DFT (r2SCAN) predicts that the hafnium/indium arsenide (100) interface has a specific interface energy γi of -0.605 J m-2.